Computed values

Formula; Symmetry; Theory; Isochoric heat capacity C_V at T = 50 K [J/(mol K)]; Isochoric heat capacity C_V at T = 100 K [J/(mol K)]; Isochoric heat capacity C_V at T = 200 K [J/(mol K)]; Isochoric heat capacity C_V at T = 298 K [J/(mol K)]; Isochoric heat capacity C_V at T = 600 K [J/(mol K)]; Isochoric heat capacity C_V at T = 1000 K [J/(mol K)]
RbBS₂; R3̄c, rhombohedral; r²SCAN+rVV10; 33.6; 52.0; 70.0; 80.0; 92.4; 96.8
Ho(TeO₃)Cl; Pnma, orthorhombic; r2SCAN; 37.8; 73.2; 106.2; 122.4; 140.4; 146.4